Simulation summary

crystal	symmetry	theory	result
BaTa$_{2}$O$_{6}$	C2/m, #12	PET-OMAD-S (machine-learned potential)	conventional cell volume 280.2 Å³; number of atoms in the cell 18
RbGeAs	P3m1	r2SCAN+D3(BJ)	unit-cell volume 85.45 Å³; number of formula units Z 1
Cu$_{3}$Si$_{2}$	R-3m, #166	DFT (r2SCAN)	volume of the unit cell (hexagonal axes, Z = 3) 183.1 Å³; volume per atom 12.21 Å³
KLiSO	P3m1, #156	LAK	unit-cell volume 163.6 Å³; number of atoms in the cell 8; volume per atom 20.45 Å³